Simulation summary

We ran r2SCAN with HSE06's shift on amorphous Ge26Sb17Se57 (remark: a learned potential made the glass) and found that its optical constant n at 1550 nm is 3.086. We ran r2SCAN with HSE06's shift on a-Si–Te (27 at.% Si and 73 at.% Te) (remark: a learned potential made the glass) and found that its optical constant n at 1550 nm is 3.111. When a-Ge–Si–Se (8 at.% Ge, 37 at.% Si and 55 at.% Se) is calculated with r2SCAN with HSE06's shift (remark: a learned potential made the glass), the optical constant n at 1550 nm is 2.500. We ran r2SCAN with HSE06's shift on a-Ga–Si–Se (10 at.% Ga, 28 at.% Si and 62 at.% Se) (remark: a learned potential made the glass) and found that its optical constant n at 1550 nm is 2.298.